First-principles data

Within r2SCAN+rVV10, BaPdS₂(010) [Cmcm]/InSe(0001) [P6₃/mmc] is found to have a work of interfacial separation of 0.324 J/m², a closest atomic contact across the interface of 3.35 angstrom and an interfacial dipole energy of -0.962 eV.